{"compound": "spinel CdCr2O4", "space_group": "Fd-3m", "method": "r2SCAN+U", "volume of the unit cell (Z = 8) [Å³]": 641.8}
{"compound": "MgCdSe₂", "space_group": "#156", "method": "DFT-r2SCAN", "volume of the unit cell [Å³]": 110.2, "number of formula units Z": 1}
{"compound": "FeRh₄Ge₂", "space_group": "#166", "method": "DFT-r2SCAN", "volume of the unit cell (hexagonal axes) [Å³]": 302.8, "number of formula units Z": 3}
{"compound": "Ru₂RhAgAl₄", "space_group": "#166", "method": "SevenNet-0 (machine-learned potential)", "volume of the unit cell (hexagonal axes) [Å³]": 337.2, "number of atoms in the cell": 24, "volume per atom [Å³]": 14.05}
{"compound": "BaPrCuS3", "space_group": "Cmcm", "method": "r2SCAN+rVV10", "volume of the unit cell (Z = 4) [Å³]": 585.1}
{"compound": "V₄MoRh₅", "space_group": "#123", "method": "DFT-r2SCAN", "volume of the unit cell (10 atoms) [Å³]": 137.2}
{"compound": "C15 TaV2", "space_group": "Fd-3m", "method": "DFT-r2SCAN", "volume of the unit cell [Å³]": 357.7, "number of formula units Z": 8}
{"compound": "Bi₂RuTiO₆", "space_group": "#166", "method": "MACE-MPA-0 (machine-learned potential)", "volume of the unit cell (hexagonal axes) [Å³]": 394.2, "number of atoms in the cell": 30, "volume per atom [Å³]": 13.14}
{"compound": "Ba₃MoN₄", "space_group": "#114", "method": "DFT-r2SCAN", "volume of the unit cell [Å³]": 318.7, "number of atoms in the cell": 16, "volume per atom [Å³]": 19.92}
{"compound": "RuAg", "space_group": "#221", "method": "r2SCAN+SOC", "volume of the unit cell (2 atoms) [Å³]": 30.64}
{"compound": "Ti2CuAl", "space_group": "Amm2", "method": "PET-OMAD-S (machine-learned potential)", "volume of the unit cell [Å³]": 121.2, "number of atoms in the cell": 8}
{"compound": "AgNO₃", "space_group": "#160", "method": "DFT-r2SCAN", "volume of the unit cell (hexagonal axes) [Å³]": 182.1, "number of atoms in the cell": 15, "volume per atom [Å³]": 12.14}
{"compound": "AgRhS₂", "space_group": "#166", "method": "r2SCAN+D3(BJ)-ATM+SOC", "volume of the unit cell (hexagonal axes, Z = 3) [Å³]": 229.3}
{"compound": "Sc₃Zn₄Si₄", "space_group": "#71", "method": "DFT-r2SCAN", "volume of the unit cell [Å³]": 358.3, "number of atoms in the cell": 22}
{"compound": "Pb₂SnNbO₆", "space_group": "#123", "method": "DFT-PBE", "volume of the unit cell (10 atoms) [Å³]": 148.3}
{"compound": "half-Heusler LiAuSb", "method": "DFT-r2SCAN", "volume of the unit cell [Å³]": 258.8, "number of atoms in the cell": 12}
{"compound": "ZnFeOCl3", "space_group": "Pmm2", "method": "r2SCAN+U+rVV10", "volume of the unit cell [Å³]": 238.8, "number of atoms in the cell": 12}
{"compound": "K₂Cd₃F₈", "space_group": "#12", "method": "DFT-r2SCAN", "volume of the unit cell [Å³]": 472.7, "number of atoms in the cell": 26}
{"compound": "AgBiO₂", "space_group": "#166", "method": "DFT-PBEsol", "volume of the unit cell (hexagonal axes, 12 atoms) [Å³]": 217.7, "volume per atom [Å³]": 18.14}
{"compound": "MgIrSn", "space_group": "F-43m", "method": "DFT-r2SCAN", "volume of the unit cell [Å³]": 242.5, "number of atoms in the cell": 12}
{"compound": "CuNi₄AlSe₈", "space_group": "#216", "method": "DFT (LDA)", "volume of the unit cell [Å³]": 998.1, "number of atoms in the cell": 56}
{"compound": "Zr₂CN₄", "space_group": "#164", "method": "DFT-HSE06", "remark": "doubtful", "volume of the unit cell (7 atoms) [Å³]": 87.19, "volume per atom [Å³]": 12.46}
{"compound": "RbTe", "space_group": "#55", "method": "MS0", "volume of the unit cell [Å³]": 331.8, "number of atoms in the cell": 8}
{"compound": "BaSrH₂Br₄", "space_group": "#6", "method": "vdW-DF2", "volume of the unit cell [Å³]": 241.2, "number of atoms in the cell": 8}
{"compound": "GeNi₆Ga", "space_group": "#123", "method": "DFT-PBEsol", "volume of the unit cell [Å³]": 87.83, "number of atoms in the cell": 8, "volume per atom [Å³]": 10.98}
{"compound": "Ca₂TiNbN₄", "space_group": "#10", "method": "DFT-r2SCAN", "volume of the unit cell (8 atoms) [Å³]": 94.48}
{"compound": "Sc8Au2C3N3", "space_group": "P-3m1", "method": "DFT-r2SCAN", "volume of the unit cell [Å³]": 226.9, "number of atoms in the cell": 16, "volume per atom [Å³]": 14.18}
{"compound": "CsMgInBr₂Cl₄", "space_group": "#5", "method": "TM", "volume of the unit cell (18 atoms) [Å³]": 595.4}
{"compound": "TaNbSb₂", "space_group": "#44", "method": "DFT (LDA)", "volume of the unit cell [Å³]": 163.0, "number of formula units Z": 2, "volume per atom [Å³]": 20.37}
{"compound": "Sb", "space_group": "Pm-3m", "method": "DFT-r2SCAN", "volume of the unit cell [Å³]": 29.40, "number of atoms in the cell": 1}
{"compound": "ZrGeTe₄", "space_group": "#36", "method": "DFT-PBE", "volume of the unit cell [Å³]": 772.3, "number of formula units Z": 4}
{"compound": "ZnGeP₂", "space_group": "#39", "method": "SevenNet-l3i5 (machine-learned potential)", "volume of the unit cell (32 atoms) [Å³]": 659.8, "volume per atom [Å³]": 20.62}